DFT-r2SCAN predicts that Ca1 Cd1 O2 [R-3m, no. 166] has a formation energy of -2.25 eV atom⁻¹.
HSE06 + spin-orbit coupling gives conduction-band electrons in Ca2 Mg1 O3 [Immm, no. 71] a maximum S²σ/τ at room temperature for abs(S) ≥ 100 μV/K of 8.2 ×10¹⁰ W/(m K² s).